First-principles data

| compound | space group | theory | result |
|---|---|---|---|
| 1T-SnSe$_2$ | P$\bar{3}$m1, No. 164 | PET-OMat-S+D3(BJ) (machine-learned potential) | volume of the unit cell 77.16 Å³; number of formula units Z 1 |
| MgZn2SnSe4 | I-42m | PET-OMAD-S (machine-learned potential) | volume of the unit cell (16 atoms) 425.6 Å³ |
| MnP-type NiGe | - | SevenNet-l3i5 (machine-learned potential) | volume of the unit cell 108.7 Å³; number of atoms in the cell 8 |
| monoclinic Na$_2$Co$_5$I$_{12}$ | P2/m, No. 10 | r2SCAN+U | volume of the unit cell (19 atoms) 656.6 Å³; volume per atom 34.56 Å³ |
| Li2Hg2PSb | R3m | LDA | volume of the unit cell (hexagonal axes) 373.9 Å³; number of atoms in the cell 18; volume per atom 20.77 Å³ |
| monoclinic Ag$_4$SiGeS$_6$ | P2$_1$, No. 4 | r2SCAN | volume of the unit cell 523.0 Å³; number of formula units Z 2 |
| LiCo2F6 | P312 | r2SCAN+U | volume of the unit cell (Z = 1) 93.96 Å³ |
| K3H2F | Immm | HSE06 | volume of the unit cell (12 atoms) 256.6 Å³ |
| tetragonal LaNbO$_4$ | P$\bar{4}$m2, No. 115 | revTPSS | volume of the unit cell 75.62 Å³; number of formula units Z 1 |
| tetragonal Y$_2$BiO$_2$ | I4/mmm, No. 139 | PBEsol | volume of the unit cell 196.5 Å³; number of atoms in the cell 10; volume per atom 19.65 Å³ |
| tetragonal Y$_4$MgZn | P4/mmm, No. 123 | SevenNet-0 (machine-learned potential) | volume of the unit cell 166.7 Å³; number of formula units Z 1; volume per atom 27.79 Å³ |
| triclinic Sb$_2$AsBi$_9$ | P1, No. 1 | LDA | volume of the unit cell 386.5 Å³; number of formula units Z 1; volume per atom 32.21 Å³ |
| triclinic La$_4$Be$_5$B$_{11}$O$_{27}$F | P1, No. 1 | r2SCAN+rVV10 | volume of the unit cell 408.0 Å³; number of atoms in the cell 48; volume per atom 8.500 Å³ |
| Cs2MnS2 | Ibam | PBE | volume of the unit cell (20 atoms) 679.5 Å³ |
| triclinic MgNb$_4$O$_{10}$ | P1, No. 1 | r2SCAN | volume of the unit cell 177.2 Å³; number of atoms in the cell 15; volume per atom 11.81 Å³ |
| galena (PbS) | Fm$\bar{3}$m, No. 225 | PET-MAD-S 1.6 (machine-learned potential) | volume of the unit cell 214.2 Å³; number of atoms in the cell 8 |
| rhombohedral ZrWC$_2$ | R$\bar{3}$m, No. 166 | LDA | volume of the unit cell (hexagonal axes) 133.0 Å³; number of formula units Z 3 |
| MoPt2 | Immm | AM05 | volume of the unit cell 88.47 Å³; number of atoms in the cell 6 |
| monoclinic ordered In$_{0.2}$Al$_{0.8}$As$_{0.6}$Sb$_{0.4}$ | Cm, No. 8 | PBEsol | volume of the unit cell 529.1 Å³; number of atoms in the cell 20; volume per atom 26.46 Å³ |
| hexagonal CaY$_2$Be$_3$Si$_3$ | P$\bar{6}$2m, No. 189 | r2SCAN | volume of the unit cell (Z = 1) 162.0 Å³ |
| orthorhombic In$_2$O$_3$ | Cmc2$_1$, No. 36 | PBEsol | volume of the unit cell 387.3 Å³; number of formula units Z 4 |
| In2Ga2Al3As7 | R3m | PET-OMat-S (machine-learned potential) | volume of the unit cell (hexagonal axes, Z = 3) 1063 Å³ |
| orthorhombic LaYPd$_4$ | Cmcm, No. 63 | r2SCAN | volume of the unit cell 487.2 Å³; number of atoms in the cell 24 |
| tetragonal ScCdPt$_2$In$_2$ | P$\bar{4}$m2, No. 115 | PET-OMAD-S (machine-learned potential) | volume of the unit cell 128.8 Å³; number of formula units Z 1 |